GFN1-xTB (tight binding) gives Al$_{3}$In$_{4}$N$_{2}$As$_{5}$ (R3m) a mean atomic volume of 21 Å3/atom.
r²SCAN gives Mg$_{3}$Ba$_{4}$ (I4/mmm) a G-modulus of 7.8 GPa, a Young's modulus of elasticity of 19.4 GPa, a lateral contraction ratio ν of 0.25, a crystallographic density D$_{x}$ of 3.19 g cm⁻³, a bulk modulus B of 12.9 GPa and a universal anisotropy index A^U of 0.46.
r2SCAN+rVV10 predicts that Cs3Sm2HoTe6 (C2/m) has an effective mass of electrons of 0.46 m0.
optB86b-vdW gives TiNbHfN$_{3}$ (P312) a calculated energy band gap of 0.0 eV.
r²SCAN gives CuPdMg$_{6}$ (I4/mmm) an Im ε$_{inter}$ at ħω = 0.5 eV of 43, an Im ε$_{inter}$ at ħω = 0.75 eV of 36, an Im ε$_{inter}$ at ħω = 1 eV of 29, an Im ε$_{inter}$ at ħω = 1.25 eV of 38, an Im ε$_{inter}$ at ħω = 1.5 eV of 34 and an Im ε$_{inter}$ at ħω = 2 eV of 16.
HSE06 predicts that Cu$_{2}$SrSi (P6$_{3}$/mmc) has a calculated energy band gap of 0.0 eV.
r²SCAN gives a (111)-oriented surface of alpha-lithium oxide (Li termination above O) a mean tensile surface stress (τ$_{11}$ + τ$_{22}$)/2 of 1.7 N/m.
PBEsol+DMFT at 600 K, paramagnetic gives Li2AcV2O6 (I4/mmm) a maximum DMFT instantaneous local moment √⟨m_z²⟩ of 1.72 μ_B, a largest screened local moment along one axis from paramagnetic DMFT of 1.18 μ_B and a DMFT-calculated electronic gap of the paramagnet of 0.0 eV.